First-principles data

| formula | space group | case | method | remark | result |
|---|---|---|---|---|---|
| orthorhombic PbHf₂O₆ | Pbcn | - | r²SCAN | - | enthalpy of formation -2.83 eV atom⁻¹ |
| tetragonal ZrFeAl₅ | P4/mmm | - | r²SCAN | - | absorption cross section per unit volume of a small sphere in water from 400 to 700 nm 14 μm²/μm³; absorption cross section per unit volume of a small sphere in water from 700 to 1350 nm 5.8 μm²/μm³ |
| monoclinic ordered Sc₂Se₁.₅S₀.₅Te | C2 | - | GGA-PBEsol | - | bulk elastic modulus 47 GPa |
| monoclinic lead sesquioxide | P2₁/c | C_{O}, 4e site (0.06, 0.07, 0.36), in equilibrium with the decomposition products of the host | r2SCAN with HSE06 band edges | further charges may be stable | defect formation energy E^f for a mid-gap Fermi level 9.30 eV |
| cubic CrAu₇ | Fm3̄m | - | r²SCAN | - | fractional change in magnetic moment per fractional change in volume 0.16; bulk modulus under hydrostatic loading 146 GPa |
| monoclinic Ga₂Si₂O₇ | P2₁/c | V_{Ga} | r2SCAN with HSE06 band edges | - | zero-phonon energy for electron capture at a centre of charge -2 2.56 eV; relaxation energy E_rel (electron capture, initial charge -2) 2.05 eV; mean energy of the phonons coupled to electron capture by a center of charge -2 67 meV; classical nonradiative multiphonon (NMP) barrier for electron capture in charge state -2 0.03 eV |
| InGaAs (In fraction 0.489) | F4̄3m | random substitutional alloy | r2SCAN+rVV10 | - | V/N 25.1 A^3/atom |
| monoclinic BaAg₂Al₃ | C2/m | - | r²SCAN | - | CIE L* 83; colour parameter a* 2; CIELAB yellow-blue coordinate b* -1; C*_ab 2 |
| monoclinic Si₂S₃O | C2 | ε_biax = +3% in the (010) plane | GGA-PBEsol | without LO-TO splitting | highest optical phonon frequency at Γ 914 cm⁻¹ |
| tetragonal Cu₆MnWSe₈ | P4̄m2 | - | r²SCAN | - | D(E_F) 0.23 per eV per atom |
| monoclinic La₂Bi₄O₉ | C2 | - | r²SCAN | signs depend on the cell's orientation | ionic Pockels tensor component r43^ion 6.46 pm/V; ionic Pockels tensor component r22^ion 2.50 pm/V; ionic Pockels tensor component r63^ion -2.28 pm/V; ionic Pockels tensor component r32^ion 1.89 pm/V; ionic Pockels tensor component r61^ion 1.34 pm/V; ionic Pockels tensor component r12^ion 1.09 pm/V |
| amorphous Ge32As13Se55 | - | - | r2SCAN with HSE06's shift | a learned potential made the glass | n (λ = 1550 nm) 2.890 |
| rhombohedral Pb₄Bi₂S₇ | R3̄m | - | r2SCAN+rVV10 shifted to the HSE06 gap | - | theoretical offset of the absorption onset above the band gap 0.25 eV; direct optical absorption onset E_onset at 10 μm⁻¹ 2.01 eV; absorption coefficient at 589 nm from direct transitions 14 per μm; limiting efficiency of a 0.5-micrometre-thick solar cell based on the direct absorption spectrum 27.0 % |
| SrAl2Si2 | P63/mmc | - | r²SCAN | - | interband part of Im ε(ω) at a photon energy of 3 eV 25; interband part of Im ε(ω) at a photon energy of 5 eV 11 |
| Lu2CoAl3 | P63/mmc | - | r²SCAN | - | modulus of rigidity (G) 73.1 GPa; modulus of elasticity in tension 175 GPa; Poisson ratio (ν) 0.20; density 7.65 g/cm³; bulk modulus under hydrostatic loading 96.6 GPa; universal elastic anisotropy index 0.01 |
| costibite (cobalt antimony sulfide) | - | - | r2SCAN+SOC | The undoped crystal's own electrons and holes change the coefficient by 10 μV/K or more up to 10²⁰ per cm³ at 300 K, up to 10²⁰ at 600 K and up to 10²⁰ at 900 K, and the second set's often at heavier doping and lower temperature too. Those values, of which some even have their sign reversed, hang on the overlap, and on giving electrons and holes the same relaxation time. r2SCAN can close a real gap. HSE06 gives these bands a gap of 0.58 eV | undoped thermopower at 300 K with ∇T along a 66 μV K⁻¹; undoped thermopower at 600 K with ∇T along a 64 μV K⁻¹; undoped thermopower at 900 K with ∇T along a 50 μV K⁻¹; intrinsic S_bb(300 K) -38 μV K⁻¹; intrinsic S_bb(600 K) -85 μV K⁻¹; intrinsic S_bb(900 K) -124 μV K⁻¹ |
| BaIn2Se4 | Fddd | Ba vacancy, site 8b at 0.12 0.12 0.62 | HSE | further charges may be stable | (2+/0) defect level above the top of the valence band 0.74 eV; (2+/0) defect level below the bottom of the conduction band 1.93 eV; (0/2-) defect level above the top of the valence band 0.98 eV; (0/2-) defect level below the bottom of the conduction band 1.69 eV |
| monoclinic Ag₇Al₃ | C2/m | - | r²SCAN | - | average volume of silver atoms by Bader partitioning 18.6 Å³; average volume of aluminum atoms by Bader partitioning 11.7 Å³ |
| monoclinic LiFe₂I₆ | C2/c | - | r2SCAN+U+rVV10 | - | Weiss temperature 510 K |
| Zr2Fe2In | Cmmm | - | r²SCAN | - | bulk elastic modulus 107 GPa |
| tetragonal LaMn₂Al₂C | P4/mmm | - | r²SCAN | - | EFG tensor eigenvalue V_zz for La -4.86 ×10²¹ V/m²; La-site field-gradient asymmetry parameter 0.00; size of the La NMR quadrupolar coupling C_Q 24.2 MHz; highest zero-field quadrupole resonance frequency of the La nuclei 5.19 MHz; EFG tensor eigenvalue V_zz for Mn -5.69 ×10²¹ V/m²; Mn-site field-gradient asymmetry parameter 0.11 |
| trigonal Mg₃Hg₂ZnSe₆ | P3m1 | - | GGA-PBEsol | - | frequency of the lowest Γ-point optical mode (negative values denote imaginary frequencies) 18.76 cm⁻¹ |
| monoclinic Sc₃MgN | Pm | - | r²SCAN | metallic, and in good metals electrons carry most of the heat | ratio of bulk to shear moduli (K/G) 1.93; longitudinal wave velocity 6.45 km s⁻¹; transverse elastic wave velocity v_t 3.57 km s⁻¹; mean acoustic wave velocity 3.98 km s⁻¹; Θ_D 444 K; minimal lattice thermal conductivity (k_min) 1.1 W/(m K) |
| Y2ReC2 | Pnma | - | r²SCAN | - | transport spin polarization (negative if minority spins dominate) 0.00 %; lowest plasma frequency ω_p along any direction 2.21 eV; maximum plasma frequency over all directions 2.88 eV; ρλ 26.6 10⁻¹⁶ Ω m²; product of bulk resistivity and mean free path along the most favourable axis 20.7 10⁻¹⁶ Ω m²; ρλ along the worst axis 34.4 10⁻¹⁶ Ω m² |